CsLiPt8Cd2In13 (P4/nmm, tetragonal); r²SCAN+rVV10; cell volume 1090 Å³; number of atoms in the cell 50
ZnCdH2O2F2 (Pm); r²SCAN+D3(BJ)-ATM; cell volume 80.90 Å³; number of formula units Z 1
InB2P3 (Cmcm, orthorhombic); rev-vdW-DF2; cell volume (Z = 4) 449.8 Å³; volume per atom 18.74 Å³
BaPb (Cmcm, orthorhombic); PET-OMat-S (machine-learned potential); cell volume (8 atoms) 343.7 Å³; volume per atom 42.96 Å³
Ti8CN4 (P-4m2); DFT (PBEsol); cell volume (13 atoms) 148.8 Å³
SrY2F8 (C2/m, monoclinic); r2SCAN meta-GGA; cell volume 281.4 Å³; number of formula units Z 2; volume per atom 12.79 Å³
Co2Ta5NbS12 (P321, trigonal); DFT (PBEsol); cell volume 319.8 Å³; number of formula units Z 1; volume per atom 15.99 Å³
TaMo3S8 (Imm2, orthorhombic); GFN1-xTB (tight binding) (remark: doubtful: it relaxed to a cell whose proportions differ from the given one's by over 8%); cell volume 417.7 Å³; number of formula units Z 2; volume per atom 17.40 Å³